Calculated properties

r2SCAN run on Sn3ZnCa2 (P6_3/mmc) finished: opaque-surface solar absorptance α_sol = 48 %, visible light transmission (VLT) through a 10 nm film = 13 %, spectral extent of optical hyperbolicity = 0.00 eV, average imaginary part of the interband relative permittivity (800–2500 nm) = 7.5
r2SCAN+rVV10 run on C25H35NO4 (P1) finished: E_above_hull = 133 meV per atom, atomisation energy per atom = 4.68 eV atom⁻¹, ρ_calc = 1.26 g/cm^3
r2SCAN run on Ba3PdIn (C2/m) finished: ρ × λ (worst axis) = 91.2 ×10⁻¹⁶ Ω m², current spin polarisation P = -4 %
r2SCAN run on NbCuSe2 (P2_1/m) finished: magnitude of CQ(Nb) = 24.2 MHz, position of the highest-frequency peak in the niobium NQR spectrum = 4.00 MHz
r2SCAN run on ZnNbTi3 (C2/m) finished: average volume per atom = 17 Å³ per atom
r2SCAN+rVV10 with HSE06 band edges run on MgGeTe2 (R-3m), Ge-site As (As_Ge), at the defect's most favorable μ limit finished: formation energy ΔEf with the Fermi level at the center of the bandgap = 0.70 eV
r2SCAN with HSE06 band edges run on SrAl4O7 (C2/c), interstitial O (remark: further charges may be stable) finished: number of unpaired electrons (q = 0) = 0.00, number of unpaired electrons (q = -1) = 1, number of unpaired electrons (q = -2) = 0.00
LDA run on WCo2Si2 (I4/mmm), (100) surface, 7.0 Å slab (remark: doubtful: it includes the strain energy of another functional's geometry) finished: surface energy = 2.7 J m-2
r2SCAN run on Zn12Ag3Mn (P4/mmm) finished: Mn–Zn nearest-neighbor distance = 2.68 Å, closest Zn–Zn contact distance = 2.68 Å, Ag–Zn nearest-neighbor distance = 2.74 Å
r2SCAN run on ZnZr3 (Pm-3n) finished: average QTAIM charge of Zr = 0.50 e, average QTAIM charge of Zn = -1.50 e
PBEsol run on Ru5Ge (P2/m), uniaxial [010] strain of +2%, laterally clamped (remark: doubtful: it relaxed to a cell whose proportions differ from the given one's by over 8%; without LO-TO splitting) finished: ω_max(Γ) = 241 1/cm
r2SCAN+U run on rock-salt uranium monoxide (remark: in its own antiferromagnetic order) finished: net magnetization = 0.0 Bohr magnetons per atom
r2SCAN+U shifted to the HSE06 gap run on Mo6Fe4Zn3O24 (P-1) finished: n∞ = 2.16, optical dielectric constant = 4.67, index of refraction at 589 nm = 2.44, birefringence in the long-wavelength limit = 0.084, 589 nm birefringence = 0.220, threshold energy for direct absorption of 1 per micrometer = 1.93 eV
r2SCAN run on Rb3Rh4F16 (P-4m2) finished: average volume per atom = 16 Å³ per atom
r2SCAN+rVV10 run on YLaTl2Se4 (P2/m) finished: hole effective mass mh* normal to the (001) plane = 0.21 m₀, mh* (∥ a) = 0.47 m₀, effective mass of holes in the b direction = 0.47 m₀
r2SCAN run on VAuAl (P4/nmm) finished: density of states at the Fermi energy = 0.48 per eV per atom